Computed values

Within r2SCAN+rVV10, a-Ta-Al-Zr-O (cation ratio Ta:Al:Zr = 74:16:10) (remark: a learned potential made the glass) is found to have a density of 6.77 g/cm³.
Ca3Mn2Ir2O12 [P1] was studied in DFT-r2SCAN, where its density equals 6.34 g/cm³, its energy above competing phases equals 103 meV/atom, its cohesive energy equals 5.18 eV/atom and its states at Fermi level equals 0.22 per eV per atom.
a-Si25.7Al6.3Mg5.5Ca4.6O31.8N26.1 was studied in r2SCAN+rVV10 (remark: a learned potential made the glass), where its density equals 2.87 g/cm³.
O9Sc4Sr3 [R-3m] was studied in DFT-HSE06, where its density equals 4.428 g/cm³, its mean distance to the nearest neighbour equals 2.149 Å, its lattice constant a equals 5.675 Å, its lattice constant c equals 23.66 Å and its mean distance from Sr to its 9 nearest neighbours equals 2.831 Å.
Within DFT-r2SCAN, AgNa3S2Se6Y4 [P3m1] is found to have a density of 4.43 g/cm³, an energy above competing phases of 18 meV/atom and a cohesive energy of 4.61 eV/atom.
Within r2SCAN+rVV10, rhombohedral antimony selenide is found to have a density of 5.86 g/cm³, an energy above competing phases of 16 meV/atom and a cohesive energy of 2.99 eV/atom. Measurements on Sb2Se3 (Pnma) find a cohesive energy of 2.82 eV per atom (heats of formation). Measurements on Sb2Se3 (antimonselite, Pnma) find a density of 5.88 g/cm³.
Within DFT-PBEsol, C11b NbSi2 [I4/mmm] is found to have a density of 5.70 g/cm³, an energy above competing phases of 105 meV/atom and a states at Fermi level of 0.31 per eV per atom. In the lab, NbSi2 (P6222) shows a density of 5.7 g/cm³ (X-ray).
Within r2SCAN+rVV10, O5Pb3Zr [P2_1/c] is found to have a density of 8.28 g/cm³, an energy above competing phases of 51 meV/atom and a cohesive energy of 5.35 eV/atom.
Al2N3Zr [P6_3mc] was studied in DFT-r2SCAN, where its density equals 4.64 g/cm³, its energy above competing phases equals 113 meV/atom and its cohesive energy equals 6.17 eV/atom.
a-Si25.3Al14.8O34.1N25.8 was studied in r2SCAN+rVV10 (remark: a learned potential made the glass), where its density equals 2.921 g/cm³, its Young's modulus equals 168.819 GPa, its mean coordination of the cations equals 4.117, its mean bond length equals 1.746 Å and its formation energy equals -2.152 eV/atom.
Tl(OH)F2 [C2] was studied in r2SCAN+rVV10, where its density equals 7.02 g/cm³ and its cohesive energy equals 3.35 eV/atom.
Within r2SCAN+U, Fe3MoO6 [Pna2_1] is found to have a density of 5.34 g/cm³ and an energy above competing phases of 46 meV/atom.
Within DFT-PBEsol, HfSeSn [P4/nmm] is found to have a density of 9.904 g/cm³, a mean distance to the nearest neighbour of 2.776 Å, a lattice constant a of 3.912 Å, a lattice constant c of 8.242 Å and a mean distance from the Sn site to its 8 nearest neighbours of 2.897 Å.
amorphous Nb53Ta47 oxide was studied in r2SCAN+rVV10 (remark: a learned potential made the glass; the cells have voids), where its density equals 5.58 g/cm³.
Within r2SCAN+rVV10, AuF3Sn [P2_1] is found to have a density of 7.97 g/cm³, an energy above competing phases of 60 meV/atom, a cohesive energy of 4.04 eV/atom and a states at Fermi level of 0.07 per eV per atom.
a-Ta-Te-O (cation ratio Ta:Te = 74:26) was studied in r2SCAN+rVV10 (remark: a learned potential made the glass), where its density equals 6.93 g/cm³.
Fe2RhO [P3m1] was studied in DFT-r2SCAN, where its density equals 7.86 g/cm³.
BiCuF6 [Fm-3m] was studied in DFT-r2SCAN, where its density equals 4.63 g/cm³.
STeZn2 [I-42d] was studied in DFT-r2SCAN, where its density equals 5.09 g/cm³, its energy above competing phases equals 39 meV/atom and its cohesive energy equals 2.78 eV/atom.
Bi2FeSc3Zr3 [P-62m] was studied in DFT-r2SCAN, where its density equals 7.04 g/cm³.
Within DFT-r2SCAN, rhombohedral antimony [R-3m] is found to have a density of 6.40 g/cm³, an energy above competing phases of -1 meV/atom, a cohesive energy of 2.55 eV/atom and a states at Fermi level of 0.07 per eV per atom. Measurements on it find a density of 6.684 g/cm³ (metallic, hexagonal) and a cohesive energy of 2.75 eV per atom (experimental).
Within revTPSS, MnSe2Zr [P-6m2] is found to have a density of 6.50 g/cm³ and a states at Fermi level of 0.66 per eV per atom.
Within r2SCAN+rVV10, cadmium hydroxychloride [P-3m1] is found to have a density of 4.54 g/cm³, an energy above competing phases of 70 meV/atom and a cohesive energy of 3.22 eV/atom.
GeSiTa10 [C2/m] was studied in DFT-PBEsol, where its density equals 15.53 g/cm³, its mean distance to the nearest neighbour equals 2.772 Å, its lattice constant a equals 8.885 Å, its lattice constant b equals 6.881 Å, its lattice constant c equals 7.038 Å and its β of the conventional cell equals 108.4 °.
Within r2SCAN+rVV10, Ga2ILa2 [P6_3/mmc] is found to have a density of 6.47 g/cm³, an energy above competing phases of 16 meV/atom, a cohesive energy of 4.29 eV/atom and a states at Fermi level of 0.43 per eV per atom.
AlH6K2Na [Fm-3m] was studied in r2SCAN+rVV10, where its density equals 1.74 g/cm³, its energy above competing phases equals -38 meV/atom and its cohesive energy equals 2.43 eV/atom.
Within DFT-r2SCAN, DyCoSn [Pnma] is found to have a density of 9.03 g/cm³, an energy above competing phases of 51 meV/atom and a states at Fermi level of 0.51 per eV per atom.
Within r2SCAN+rVV10, La4AuCl3 [R-3m] is found to have a density of 6.79 g/cm³, an energy above competing phases of 92 meV/atom, a cohesive energy of 4.69 eV/atom and a states at Fermi level of 0.86 per eV per atom.
Cd2InLiSb4 [Pc] was studied in DFT-r2SCAN, where its density equals 5.94 g/cm³ and its cohesive energy equals 2.24 eV/atom.
Within DFT-r2SCAN, CeLi2Se4Sm [P2/m] (remark: 4f levels left out) is found to have a density of 5.18 g/cm³ and a net moment without the 4f moments of Sm of 0.00 μB per formula unit.
Within DFT-r2SCAN, Al8Mn5 [I4/m] (no spin) is found to have a density of 4.86 g/cm³, a cohesive energy of 3.46 eV/atom and a states at Fermi level of 0.168 per eV per atom.
Rb2Sb2Se6Sn [P-3] was studied in DFT-r2SCAN, where its density equals 4.62 g/cm³, its energy above competing phases equals 3 meV/atom and its cohesive energy equals 2.99 eV/atom.